[DFT (PBE)] ZrNbO4 in Pmc21: unit cell volume = 139.0 Å³, number of formula units Z = 2
[PET-OMat-S (machine-learned potential)] h-BN-type ZnO in P63/mmc: unit-cell volume = 47.61 Å³, number of formula units Z = 2
[DFT (LDA)] cubic Cd₃HgO₄ in No. 221: conventional cell volume = 102.8 Å³, number of formula units Z = 1, volume per atom = 12.85 Å³
[r2SCAN+U] rhombohedral Mg₂FeOsO₆ in No. 146: unit-cell volume (hexagonal axes) = 314.7 Å³, number of atoms in the cell = 30
[DFT (PBEsol)] AuCu3-type ScIn3 in Pm-3m: volume of the conventional unit cell = 88.48 Å³, number of atoms in the cell = 4
[PET-OMat-S (machine-learned potential)] rhombohedral VMo₆ in No. 166: unit-cell volume (hexagonal axes) = 324.1 Å³, number of atoms in the cell = 21
[DFT (PBEsol)] tetragonal Mo₉PtRuCu in No. 99: cell volume (12 atoms) = 177.2 Å³, volume per atom = 14.77 Å³
[rVV10] triclinic C₆H₁₂S₂ in No. 2: cell volume = 392.7 Å³, number of formula units Z = 2
[DFT (PBEsol)] hexagonal TaAl₂ in No. 191: unit cell volume (3 atoms) = 47.88 Å³, volume per atom = 15.96 Å³
[DFT (LDA)] tetragonal Cd₂SnSe₄ in No. 121: conventional cell volume (14 atoms) = 380.6 Å³
[DFT (r2SCAN)] Ta5Mo4Ir in P4/mmm: unit-cell volume = 165.6 Å³, number of atoms in the cell = 10
[DFT (r2SCAN)] cubic Ca₄Fe in No. 221: unit cell volume (Z = 1) = 184.4 Å³
[DFT (r2SCAN)] cubic Laves phase LaPt₂: unit cell volume (Z = 8) = 478.8 Å³
[r2SCAN+D4] MnSn2 in I4/mcm: unit cell volume = 248.6 Å³, number of atoms in the cell = 12
[LAK] hexagonal close-packed Os: conventional cell volume (2 atoms) = 28.54 Å³
[PET-MAD-S 1.6+D3(BJ) (machine-learned potential)] Mg2Zn2S3Te in Pmm2: unit cell volume = 183.3 Å³, number of formula units Z = 1